First-principles data

| crystal | symmetry | functional | calculated minimum direct band gap [eV] | crystallographic density D_x [g/cm³] | energy relative to competing phases [meV per atom] |
|---|---|---|---|---|---|
| NbZrO4F | P2221, no. 17 | HSE06 | 4.85 | 4.78 | 38 |